Calculations on monoclinic Ta2Mo2S5Se3 (space group #6) with PBE+D3(BJ) yield a volume of the unit cell (12 atoms) of 227.5 Å³ and a volume per atom of 18.96 Å³.
With r²SCAN+rVV10, we obtain for monoclinic Rb3Sr2NbO6 (space group #12) a volume of the conventional unit cell (24 atoms) of 411.1 Å³ and a volume per atom of 17.13 Å³.